First-principles data

Crystal  Symmetry  Method  Result
triclinic MoScO<sub>4</sub>  P-1, #2  r2SCANh  unit cell volume 136.6 Å³; number of atoms in the cell 12
ZnCdSeTe  Cm  PBE  unit cell volume (24 atoms) 716.6 Å³; volume per atom 29.86 Å³
tetragonal Ag<sub>2</sub>Cu<sub>2</sub>Ca  I4/mmm, #139  MS-B86bl  unit cell volume (10 atoms) 188.8 Å³
orthorhombic TiZrPbSrO<sub>6</sub>  Pmm2, #25  MACE-MPA-0 (machine-learned potential)  unit cell volume (Z = 1) 140.4 Å³
ScGaO3  R3c  SevenNet-0 (machine-learned potential)  unit cell volume (hexagonal axes) 329.4 Å³; number of formula units Z 6; volume per atom 10.98 Å³
monoclinic Nb<sub>2</sub>Sn<sub>2</sub>O<sub>7</sub>  P2/c, #13  r2SCAN  unit cell volume 345.4 Å³; number of formula units Z 2
LiNi3O4  C2/m  HSE06  unit cell volume 280.3 Å³; number of formula units Z 4
cubic InAg<sub>7</sub>  Fm-3m, #225  PBEsol  unit cell volume (32 atoms) 549.8 Å³; volume per atom 17.18 Å³